{"formula": "Ag6InBr12", "sg": "R-3", "xc": "r2SCAN+rVV10", "cell volume (hexagonal axes) [Å³]": 1570, "number of formula units Z": 3}
{"formula": "Al2NiTa", "sg": "I-4m2, tetragonal", "xc": "EAM (force field)", "remark": "doubtful: it relaxed to a cell whose proportions differ from the given one's by over 8%", "cell volume (8 atoms) [Å³]": 121.4, "volume per atom [Å³]": 15.17}
{"formula": "MgCu2-type Al2Sr", "xc": "MACE-MPA-0 (machine-learned potential)", "cell volume (Z = 8) [Å³]": 566.1, "volume per atom [Å³]": 23.59}
{"formula": "Mn3TaGe2C2", "sg": "P3m1, trigonal", "xc": "SevenNet-l3i5 (machine-learned potential)", "cell volume (8 atoms) [Å³]": 95.59}
{"formula": "SnCaLi", "sg": "P-6m2, hexagonal", "xc": "DFT (r2SCAN)", "cell volume [Å³]": 225.0, "number of atoms in the cell": 9}
{"formula": "Ir3Co3Ta2", "sg": "Im-3m, cubic", "xc": "DFT (r2SCAN)", "cell volume [Å³]": 435.8, "number of formula units Z": 4, "volume per atom [Å³]": 13.62}
{"formula": "SnMg2SiP4", "sg": "I-42m, tetragonal", "xc": "r2SCANh", "cell volume (16 atoms) [Å³]": 361.6}
{"formula": "Zn2CuMg", "sg": "Fm-3m, cubic", "xc": "PET-OMat-S (machine-learned potential)", "cell volume [Å³]": 237.2, "number of atoms in the cell": 16}
{"formula": "Sr2PbSnO6", "sg": "C2/m", "xc": "PBE+D3(BJ)", "cell volume (20 atoms) [Å³]": 289.4}
{"formula": "AgIn5Te3", "sg": "P-62m, hexagonal", "xc": "PET-OMAD-S (machine-learned potential)", "cell volume (Z = 1) [Å³]": 243.3}
{"formula": "ZnK4P2", "sg": "C222_1, orthorhombic", "xc": "DFT-PBEsol", "cell volume [Å³]": 854.7, "number of atoms in the cell": 28}
{"formula": "NbNpBaO6", "sg": "P-31c, trigonal", "xc": "DFT (r2SCAN)", "cell volume (18 atoms) [Å³]": 302.8}
{"formula": "Ga3InP3As", "sg": "R3m, rhombohedral", "xc": "GFN1-xTB (tight binding)", "cell volume (hexagonal axes) [Å³]": 561.8, "number of formula units Z": 3}
{"formula": "Co3FeMn2Sb3", "sg": "Imm2, orthorhombic", "xc": "DFT (r2SCAN)", "cell volume (Z = 2) [Å³]": 292.1}
{"formula": "Al2Ga3PAs4", "sg": "R3m, rhombohedral", "xc": "DFT-PBE", "cell volume (hexagonal axes) [Å³]": 692.5, "number of formula units Z": 3}
{"formula": "hexagonal WSi2", "xc": "revTPSS", "cell volume [Å³]": 118.9, "number of formula units Z": 3, "volume per atom [Å³]": 13.21}